| compound | space group | method | result |
|---|---|---|---|
| Li₂MnGeSe₄ | No. 31 | hybrid DFT (HSE06) | calculated smallest direct band-gap energy E_g,dir 2.65 eV |
| KAuF₅ (potassium gold fluoride) | No. 2 | hybrid DFT (HSE06) | calculated smallest direct band-gap energy E_g,dir 3.44 eV; calculated E_g^SOC 3.15 eV; calculated smallest direct gap including spin–orbit coupling (SOC) 3.18 eV |